First-principles data

We ran r2SCAN meta-GGA on weberite-type Y3TaO7 (#20) and found that its bulk modulus B0 is 148 GPa. We ran PET-OMAD-S (machine-learned potential) on AgCuZnSiS4 (#82) and found that its bulk modulus B0 is 80 GPa. We ran MACE-MPA-0 (machine-learned potential) on Ba2AlSiP (#11) and found that its bulk modulus B0 is 37 GPa. When Mn4Fe3Al (Immm) is calculated with r2SCAN meta-GGA, the bulk modulus B0 is 111 GPa.